Computed values

## GaNiPtSc [P-6m2, hexagonal], (11-20) face, film thickness 10.4 Å
DFT-PBEsol results
surface energy σ: 1.69 J/m²

## Zr₂SeS₂ [Fddd, orthorhombic], (013) face
DFT (r2SCAN) results
surface energy σ: 0.59 J/m²

## BaRe2Si2 [Fddd], (131) surface
DFT (r2SCAN) results
surface energy σ: 1.18 J/m²

## cesium metavanadate [Pbcm, orthorhombic], (120) face
DFT (r2SCAN) results
surface energy σ: 0.22 J/m²